monoclinic Sr(SeH)Br (C2/m)
functional: r²SCAN+SOC
spin-orbit-induced spin splitting in the valence band: 0.00 meV
k-linear spin-splitting coefficient of the valence band: 0.00 eV Å
magnitude of the conduction-band spin splitting: 0.00 meV
CB spin-splitting coefficient α: 0.00 eV Å